Computed values

GaAl2N3 (P3m1)
functional: GGA-PBE
unit cell volume (6 atoms): 67.25 Å³
volume per atom: 11.21 Å³